DFT results

Ta2NbCo8Al in C2/m | PBE | unit cell volume: 295.4 Å³ | number of formula units Z: 2 | volume per atom: 12.31 Å³
Cu2ZnSnS3Se in Cc | r²SCAN | cell volume V: 664.4 Å³ | number of formula units Z: 4 | volume per atom: 20.76 Å³
Rh5AuGa4 in R-3m | r²SCAN | unit cell volume (hexagonal axes): 421.5 Å³ | number of formula units Z: 3 | volume per atom: 14.05 Å³
TiPd2 in I4/mmm | PBEsol | volume of the unit cell: 89.46 Å³ | number of atoms in the cell: 6